Computed values

Ba2Au3ZnBi4 in P-4m2 | r²SCAN+rVV10 | mean Bader charge (Ba): 1.34 e | mean Bader charge (Au): -0.81 e | mean Bader charge (Zn): 0.07 e | mean Bader charge (Bi): -0.08 e
Sr2WN3 in P-1 | r²SCAN | electron density of states mass: 1.2 m_e | effective density of conduction states at 300 K: 3.4e+19 per cm³ | distance to the next conduction band: 0.61 eV | hole mass: 4.9 m_e | hole density of states mass: 8.1 m_e | effective density of valence states at 300 K: 5.8e+20 per cm³
I41/amd Mo2N(101) deposited on P63mc GaN(11-20) | r²SCAN+rVV10 (remark: this method failed a lab check: work of separation) | work of separation: 3.40 J/m²
orthorhombic K3N3Os in Cmcm | r²SCAN with spin–orbit coupling | valence spin splitting: 0.00 meV | valence spin splitting coefficient α: 0.00 eV Å | conduction spin splitting: 0.00 meV | conduction spin splitting coefficient α: 0.00 eV Å
hexagonal Cr2GaC (chromium gallium carbide) in P63/mmc | r²SCAN+D3 | lattice constant a: 2.949 Å | lattice constant c: 12.409 Å [expt.: a = 2.88, c = 12.61 Å (MAX phase)]
monoclinic ordered CuIn0.5Ga0.5TeSe in C2 | r²SCAN with spin–orbit coupling (remark: The undoped crystal's own electrons and holes change the coefficient by 10 μV/K or more up to 10¹⁹ per cm³ at 600 K and up to 10¹⁹ at 900 K, and the second set's often at heavier doping and lower temperature too. Those values, of which some even have their sign reversed, hang on the gap, and on giving electrons and holes the same relaxation time. r2SCAN usually makes a gap too narrow. HSE06 gives these bands a gap of 0.84 eV) | undoped Seebeck coefficient (best conducting, 300 K): -313 μV/K | undoped Seebeck coefficient (best conducting, 600 K): -168 μV/K | undoped Seebeck coefficient (best conducting, 900 K): -120 μV/K | undoped Seebeck coefficient (second, 300 K): -400 μV/K | undoped Seebeck coefficient (second, 600 K): -200 μV/K | undoped Seebeck coefficient (second, 900 K): -144 μV/K
Ba3BiSb2O9 in P-3m1 | r²SCAN | states at Fermi level with spin-orbit coupling: 0.21 per eV per atom
monoclinic Ca2Si6Sr in C2/m | r²SCAN | quadrupole coupling size (Ca): 1.14 MHz | highest NQR line (Ca): 0.243 MHz
MgZrN2 in R-3m | r²SCAN | rms displacement along one axis at 298 K (Mg): 0.075 Å | rms displacement along one axis at 298 K (Zr): 0.056 Å | rms displacement along one axis at 298 K (N): 0.062 Å
orthorhombic CoCu in Amm2 | AM05 (remark: doubtful: it includes the strain energy of another functional's geometry) | formation energy: 0.16 eV/atom
orthorhombic Ca2PbS4Sr in Imma | r²SCAN+rVV10 shifted to the HSE06 gap | refractive index at long wavelengths: 2.39 | electronic permittivity: 5.72 | refractive index at 589 nm: 2.53 | birefringence at long wavelengths: 0.011 | birefringence at 589 nm: 0.015 | Abbe number: 13
tetragonal Bi2ClO4Pr in P4/mmm | r²SCAN with spin–orbit coupling | undoped Seebeck coefficient (a, 900 K): -576 μV/K | undoped Seebeck coefficient (c, 900 K): -582 μV/K